C6H12O2 [P-1], H vacancy, site 2i at 0.13 0.22 0.2 by r²SCAN+rVV10 with HSE06 band edges → ZPL energy for electron capture by the +1 charge state 5.43 eV, lattice relaxation energy for electron capture by the +1 charge state 0.78 eV, avg. phonon energy (e⁻ capture at q = +1) 114 meV, classical barrier height Eb for radiationless electron capture at defect charge +1 6.96 eV, luminescence band maximum for radiative capture of an electron by the defect with charge +1 4.65 eV, emission linewidth at 300 K for electron capture by the +1 charge state 0.71 eV
Rb3GePSe7 [P-1], Sb_Se, site 2i at 0.04 0.93 0.69 by r²SCAN+rVV10 with HSE06 band edges → zero-phonon line (ZPL) for hole capture at q = -1 1.45 eV, E_rel (h⁺ capture at q = -1) 0.28 eV, mean phonon energy ħω for hole capture at q = -1 27 meV, classical barrier height Eb for nonradiative h⁺ capture at q = -1 1.21 eV, emission peak energy for radiative hole capture in charge state -1 1.17 eV, 300 K emission peak width (FWHM) for capture of a VBM hole by the -1 charge state 0.30 eV
V2O9Se2 [P21/c], W_V, site 4e at 0.04 0.17 0.43 by r²SCAN+rVV10 with HSE06 band edges (remark: further charges may be stable) → zero-phonon line (ZPL) for hole capture at q = 0 2.42 eV, E_rel (h⁺ capture at q = 0) 0.57 eV, mean phonon energy ħω for hole capture at q = 0 85 meV, emission peak energy for radiative hole capture in charge state 0 1.84 eV
PbNaB5O9 [P21/c], Bi_Pb by r²SCAN with HSE06 band edges (remark: further charges may be stable) → zero-phonon line (ZPL) for hole capture at q = 0 3.97 eV, E_rel (h⁺ capture at q = 0) 1.40 eV, mean phonon energy ħω for hole capture at q = 0 69 meV, classical barrier height Eb for nonradiative h⁺ capture at q = 0 1.17 eV, emission peak energy for radiative hole capture in charge state 0 2.57 eV, 300 K emission peak width (FWHM) for capture of a VBM hole by the 0 charge state 0.78 eV
Ba3Si2B6O16 [P-1], B vacancy, site 2i at 0.48 0.09 0.25 by r²SCAN with HSE06 band edges (remark: further charges may be stable) → ZPL energy for electron capture by the -2 charge state 4.50 eV, lattice relaxation energy for electron capture by the -2 charge state 1.31 eV, avg. phonon energy (e⁻ capture at q = -2) 89 meV, classical barrier height Eb for radiationless electron capture at defect charge -2 1.93 eV, luminescence band maximum for radiative capture of an electron by the defect with charge -2 3.18 eV, emission linewidth at 300 K for electron capture by the -2 charge state 0.83 eV
B-tantala, Na_i by r²SCAN with HSE06 band edges (remark: further charges may be stable) → zero-phonon line (ZPL) for hole capture at q = 0 4.48 eV
CoAsS (cobalt arsenic sulfide) [Pmn21], Va_S by r²SCAN with HSE06 band edges → ZPL energy for electron capture by the 0 charge state 0.58 eV, lattice relaxation energy for electron capture by the 0 charge state 0.05 eV, luminescence band maximum for radiative capture of an electron by the defect with charge 0 0.52 eV, emission linewidth at 300 K for electron capture by the 0 charge state 0.12 eV
AgZn3GaS5 [P1], Pm on Ag's site, site 1a at 0 0 0 by r²SCAN with HSE06 band edges (remark: further charges may be stable) → zero-phonon line (ZPL) for hole capture at q = +1 2.23 eV, E_rel (h⁺ capture at q = +1) 0.25 eV, mean phonon energy ħω for hole capture at q = +1 28 meV, lower bound to the Huang-Rhys S factor for hole capture at a centre in charge state +1 8.6, classical barrier height Eb for nonradiative h⁺ capture at q = +1 4.03 eV, emission peak energy for radiative hole capture in charge state +1 1.99 eV
V2O5 [C2/m], O vacancy, site 4i at 0.15 0 0.48 by r²SCAN+rVV10 with HSE06 band edges (remark: further charges may be stable) → zero-phonon line (ZPL) for hole capture at q = +1 2.52 eV, E_rel (h⁺ capture at q = +1) 0.64 eV, mean phonon energy ħω for hole capture at q = +1 94 meV, lower bound to the Huang-Rhys S factor for hole capture at a centre in charge state +1 6.8, classical barrier height Eb for nonradiative h⁺ capture at q = +1 1.39 eV, emission peak energy for radiative hole capture in charge state +1 1.88 eV
KLi2AsSe4 [I-42m], Si on As's site by r²SCAN+rVV10 with HSE06 band edges (remark: further charges may be stable) → ZPL energy for electron capture by the 0 charge state 0.89 eV, lattice relaxation energy for electron capture by the 0 charge state 0.60 eV, avg. phonon energy (e⁻ capture at q = 0) 28 meV, lower bound to the Huang-Rhys S factor for electron capture at a centre in charge state 0 21.7, classical barrier height Eb for radiationless electron capture at defect charge 0 0.03 eV
2H-WSe2 [P63/mmc], In on W's site by r²SCAN+rVV10 with HSE06 band edges (remark: further charges may be stable) → ZPL energy for electron capture by the 0 charge state 0.88 eV, lattice relaxation energy for electron capture by the 0 charge state 0.08 eV, luminescence band maximum for radiative capture of an electron by the defect with charge 0 0.81 eV, emission linewidth at 300 K for electron capture by the 0 charge state 0.15 eV
Bi2BaO4 [C2/m], Va_O, site 4i at 0.34 0 0.58 by r²SCAN+rVV10 with HSE06 band edges → zero-phonon line (ZPL) for hole capture at q = 0 2.28 eV, E_rel (h⁺ capture at q = 0) 0.56 eV, mean phonon energy ħω for hole capture at q = 0 43 meV, lower bound to the Huang-Rhys S factor for hole capture at a centre in charge state 0 12.9, classical barrier height Eb for nonradiative h⁺ capture at q = 0 1.34 eV, emission peak energy for radiative hole capture in charge state 0 1.73 eV
Cd4MgTe5 [I-4m2], F_Te, site 4f at 0 0.5 0.05 by r²SCAN+rVV10 with HSE06 band edges → ZPL energy for electron capture by the 0 charge state 0.94 eV, lattice relaxation energy for electron capture by the 0 charge state 1.31 eV
Sc2Sr3O6 [I4/mmm], Cl_O, site 4e at 0 0 0.3 by r²SCAN with HSE06 band edges (remark: further charges may be stable) → zero-phonon line (ZPL) for hole capture at q = 0 3.14 eV, E_rel (h⁺ capture at q = 0) 0.96 eV, mean phonon energy ħω for hole capture at q = 0 59 meV, lower bound to the Huang-Rhys S factor for hole capture at a centre in charge state 0 16.2, classical barrier height Eb for nonradiative h⁺ capture at q = 0 1.25 eV, emission peak energy for radiative hole capture in charge state 0 2.18 eV
stannite silver zinc tin sulfide, Ni_Sn by r²SCAN with HSE06 band edges → zero-phonon line (ZPL) for hole capture at q = -1 0.68 eV, E_rel (h⁺ capture at q = -1) 0.10 eV, emission peak energy for radiative hole capture in charge state -1 0.58 eV, 300 K emission peak width (FWHM) for capture of a VBM hole by the -1 charge state 0.17 eV
R-niobium(V) oxide, F_O, site 4i at 0.15 0 0.51 by DD-RSH-CAM (remark: further charges may be stable) → zero-phonon line (ZPL) for hole capture at q = 0 4.34 eV, E_rel (h⁺ capture at q = 0) 0.89 eV, mean phonon energy ħω for hole capture at q = 0 101 meV, lower bound to the Huang-Rhys S factor for hole capture at a centre in charge state 0 8.8, classical barrier height Eb for nonradiative h⁺ capture at q = 0 3.34 eV, emission peak energy for radiative hole capture in charge state 0 3.45 eV